| compound | space group | theory | electronic heat capacity coefficient [mJ/(mol K²)] |
|---|---|---|---|
| Ni2Sc7Te2 | Imm2 | PBEsol+DMFT | 26.04 |
| NbTi2CN2 | I4/mmm | PBEsol+DMFT | 5.304 |